First-principles data

crystal	space group	theory	remark	result	experiment
TiWB<sub>4</sub>	Immm, #71	r2SCAN	-	energy above hull 87 meV/atom; cohesive energy 6.89 eV/atom; states at Fermi level 0.30 per eV per atom; unenhanced Sommerfeld coefficient 4.26 mJ/(mol K²); density 8.89 g/cm³; formation energy with spin-orbit coupling -0.643 eV/atom	-
Hf<sub>2</sub>FeCo<sub>2</sub>	Immm, #71	r2SCAN	-	energy above hull 126 meV/atom; cohesive energy 5.60 eV/atom; states at Fermi level 0.78 per eV per atom; unenhanced Sommerfeld coefficient 9.20 mJ/(mol K²); density 11.63 g/cm³; formation energy with spin-orbit coupling -0.235 eV/atom	-
TaPd<sub>6</sub>Te	P4/mmm, #123	r2SCAN	-	energy above hull 47 meV/atom; cohesive energy 4.72 eV/atom; states at Fermi level 0.46 per eV per atom; unenhanced Sommerfeld coefficient 8.64 mJ/(mol K²); density 12.16 g/cm³; formation energy with spin-orbit coupling -0.358 eV/atom	-
ScRu2Si	Cmcm	r2SCAN	-	energy above hull 42 meV/atom; cohesive energy 6.03 eV/atom; states at Fermi level 0.46 per eV per atom; unenhanced Sommerfeld coefficient 4.36 mJ/(mol K²); density 7.72 g/cm³	-
NiRhCo<sub>8</sub>	P4/m, #83	PBEsol+DMFT	-	electronic heat capacity coefficient γ 160.1 mJ/(mol K²)	-
t-Fe<sub>3</sub>B	I-4, #82	r2SCAN	-	volume at 300 K 10.00 Å³/atom; density at 300 K 7.40 g/cm³; static bulk modulus 196 GPa; bulk modulus at 0 K 192 GPa; bulk modulus at 300 K 188 GPa; heat capacity at constant pressure at 300 K 87.2 J/(mol K)	density 7.3 g/cm³ (tetragonal)
PrCo2B2	I4/mmm, no. 139	PBEsol+DMFT at 600 K with a fixed double counting	4f levels left out	magnetic ions' share of the states at the poorer edge of the gap by DMFT, taken as 0 if there is no gap or a wide band sets it 0.00 %; electronic heat capacity coefficient by DMFT 5.70 mJ/(mol K²)	-
Ba4Mo2S7O	C2/m	PBEsol+DMFT	-	electronic heat capacity coefficient γ 43.96 mJ/(mol K²)	-
Cu<sub>6</sub>Sn<sub>5</sub>:Pd (1 Pd_Cu per 12 Cu sites)	-	r2SCAN	-	volume change on forming from the elements -6.04 %; heat of formation -0.0900 eV/atom; energy above competing phases 0.0050 eV/atom	-
Ti<sub>4</sub>In<sub>5</sub>Al<sub>2</sub>	P2/m, #10	r2SCAN	-	energy above hull 56 meV/atom; cohesive energy 3.71 eV/atom; states at Fermi level 0.43 per eV per atom; unenhanced Sommerfeld coefficient 11.2 mJ/(mol K²); density 6.47 g/cm³	-
HfPt9Ga2	P4/mmm	r2SCAN	-	energy above hull 4 meV/atom; cohesive energy 5.97 eV/atom; states at Fermi level 0.58 per eV per atom; unenhanced Sommerfeld coefficient 16.4 mJ/(mol K²); density 18.72 g/cm³; formation energy with spin-orbit coupling -0.678 eV/atom	-
Sr<sub>3</sub>Pd<sub>4</sub>Al<sub>4</sub>	Immm, #71	r2SCAN	-	energy above hull 52 meV/atom; cohesive energy 3.96 eV/atom; states at Fermi level 0.37 per eV per atom; unenhanced Sommerfeld coefficient 9.7 mJ/(mol K²); density 5.72 g/cm³	-